Calculated properties

Task: estimate the DFT (r2SCAN) result for the 193Ir Mössbauer spectrum of Ca2RhIr3Ge4 (calcium rhodium iridium germanide) (P-4m2, no. 115).
Answer: site-averaged isomer shift δ_IS (rel. to Ir metal) 0.51 mm/s

Q: What does DFT (r2SCAN) give for the 193Ir Mössbauer spectrum of ZrNb3Ir6 (P21/m)?
A: The site-averaged isomer shift δ_IS (rel. to Ir metal) is 0.83 mm/s.

Task: estimate the DFT (r2SCAN) result for the 193Ir Mössbauer spectrum of intermetallic Y2Ir3CuGa4 (P-4m2, no. 115).
Answer: site-averaged isomer shift δ_IS (rel. to Ir metal) 0.86 mm/s

Q: What does DFT (r2SCAN) give for the 193Ir Mössbauer spectrum of Ca2Ir2GaGe3 (calcium iridium gallium germanide) (Cm, no. 8)?
A: The site-averaged isomer shift δ_IS (rel. to Ir metal) is 0.46 mm/s.

Q: What does DFT (r2SCAN) give for the 193Ir Mössbauer spectrum of intermetallic La4Ir3Ga16 (P4/mmm, no. 123)?
A: The site-averaged isomer shift δ_IS (rel. to Ir metal) is -0.26 mm/s.

Task: estimate the DFT (r2SCAN) result for the 193Ir Mössbauer spectrum of intermetallic La5RuIr2 (Cm, no. 8).
Answer: site-averaged isomer shift δ_IS (rel. to Ir metal) 3.57 mm/s